We ran DFT-LDA on PtIr in R-3m and found that its volume of the conventional unit cell (hexagonal axes, 6 atoms) is 85.30 Å³.

When MgCdGe2P4 in I-4 is calculated with DFT-LDA, the unit cell volume (16 atoms) is 343.9 Å³.

When NaAl11O17 in P63/mmc is calculated with LAK, the unit cell volume (Z = 2) is 616.5 Å³.

When PtCoMoTi in F-43m is calculated with PET-OMat-S (machine-learned potential) (remark: not the ground state), the unit-cell volume is 227.3 Å³ and the number of atoms in the cell is 16.

When SnCdCu2SeSTe2 in Cm is calculated with PBEsol+D3(BJ), the cell volume V (16 atoms) is 398.0 Å³.

We ran r²SCAN+U on Mn5Ba3O8 in P1 and found that its cell volume (16 atoms) is 262.7 Å³.

When KScS2 in R-3m is calculated with r²SCAN0, the unit-cell volume (hexagonal axes, 12 atoms) is 274.8 Å³ and the volume per atom is 22.90 Å³.

When AlMg2LiS4 in Pmn2_1 is calculated with r²SCAN, the unit-cell volume (Z = 2) is 341.4 Å³.

When AlNiCo2 in P4/mmm is calculated with GGA-PBEsol, the unit cell volume is 43.80 Å³, the number of formula units Z is 1 and the volume per atom is 10.95 Å³.

When Zr5Ag in P4/mmm is calculated with r²SCAN, the unit-cell volume is 133.4 Å³ and the number of formula units Z is 1.

When HoCo3Ga2 in P6/mmm is calculated with GGA-PBE, the unit-cell volume (Z = 3) is 266.0 Å³.

We ran r²SCAN0 on AlSmO3 in Pnma and found that its unit cell volume (20 atoms) is 205.2 Å³.